First-principles data

Formula  Space group  Theory  Result
LuO(OH)  Pnma  r2SCANh  cell volume (16 atoms) 181.4 Å³
La₂Al₃Ge₂  C2/m  r2SCAN meta-GGA  conventional cell volume 313.9 Å³; number of formula units Z 2; volume per atom 22.42 Å³
TeSeMoO₉  Amm2  MACE-MPA-0 (machine-learned potential)  volume of the conventional unit cell 325.6 Å³; number of formula units Z 2
VPtIn  F4̄3m  GGA-PBE  unit cell volume 231.8 Å³; number of atoms in the cell 12
Ra₃SrBi₂O₉  P3̄m1  r2SCAN meta-GGA  conventional cell volume 256.4 Å³; number of atoms in the cell 15
Na₂AgAuSe₂  P6̄m2  r2SCAN meta-GGA  unit cell volume (6 atoms) 136.2 Å³
MoMnFeAl  F-43m  r2SCAN meta-GGA  unit cell volume 214.6 Å³; number of formula units Z 4
CsAlS2  Fd-3m  DFT-LDA  unit-cell volume (Z = 8) 1004 Å³
HfTiGaC  P3̄m1  r2SCAN meta-GGA  unit cell volume 119.8 Å³; number of formula units Z 2; volume per atom 14.97 Å³
TlTaN₂  R3̄m  HSE06+D3  conventional cell volume (hexagonal axes, Z = 3) 167.2 Å³
AgIn₃N₂Se₂  P4̄m2  MACE-MPA-0 (machine-learned potential)  conventional cell volume 173.0 Å³; number of atoms in the cell 8
perovskite HgTiO₃  R3̄c  GGA-PBEsol  cell volume (hexagonal axes, 30 atoms) 340.2 Å³